Simulation summary

Y2Zr3C4 (space group P-3m1, trigonal) by r²SCAN -> unit cell volume (9 atoms) 145.5 Å³
Fe3Co5 (space group Cmmm, orthorhombic) by r²SCAN -> unit cell volume 180.5 Å³, number of atoms in the cell 16, volume per atom 11.28 Å³
Mg6Ni23 (space group Fm-3m, cubic) by r²SCAN -> unit cell volume (Z = 4) 1434 Å³
ScCu3 (space group P63/mmc, hexagonal) by PBEsol -> unit cell volume 111.0 Å³, number of atoms in the cell 8, volume per atom 13.87 Å³
MgNi2Al (space group P4/mmm, tetragonal) by AM05 -> unit cell volume (Z = 1) 50.90 Å³, volume per atom 12.72 Å³
CrNbSe5 (space group P21/m, monoclinic) by r2SCAN+rVV10 -> unit cell volume 302.7 Å³, number of atoms in the cell 14
CsAgTe (space group P4/nmm, tetragonal) by r2SCAN+rVV10 -> unit cell volume 208.8 Å³, number of atoms in the cell 6, volume per atom 34.80 Å³
yttrium orthoaluminate (YAlO3) (space group Pnma, orthorhombic) by RPBE -> unit cell volume (20 atoms) 214.0 Å³
La2TiZnAs2O2 (space group P-4m2, tetragonal) by r²SCAN -> unit cell volume (8 atoms) 154.7 Å³
Sc2Ti2O7 (space group C2/m) by AM05 -> unit cell volume (22 atoms) 287.3 Å³
NbSSe (space group P-3m1) by optB86b-vdW -> unit cell volume (6 atoms) 124.7 Å³
In3GaAs2Sb2 (space group R3m) by vdW-DF-cx -> unit cell volume (hexagonal axes) 739.8 Å³, number of formula units Z 3
K2TeI4 (space group I4/mmm, tetragonal) by PET-MAD-S 1.6 (machine-learned potential) -> unit cell volume 623.4 Å³, number of formula units Z 2
PuAl3 (space group Pm-3m) by r²SCAN -> unit cell volume 75.82 Å³, number of formula units Z 1, volume per atom 18.95 Å³
WIr3 (space group Pm-3m) by PET-OMAD-S (machine-learned potential) -> unit cell volume 57.36 Å³, number of formula units Z 1
CrNiRh2 (space group P4/mmm, tetragonal) by r²SCAN -> unit cell volume 51.44 Å³, number of atoms in the cell 4